Simulation summary

Calculations on tetragonal LaBiCu2O2Se2 [P4mm] with r²SCAN + spin-orbit coupling yield a valence spin splitting of 0.00 meV, a conduction spin splitting of 41 meV and a conduction spin splitting coefficient α of 0.94 eV Å.
Calculations on beryllium incorporated on the boron sublattice in orthorhombic AgHg2BS4 [Pmn21] (under the most favorable growth conditions for the defect) with r²SCAN with HSE06 band edges yield a formation energy with Fermi level in mid gap of 0.57 eV.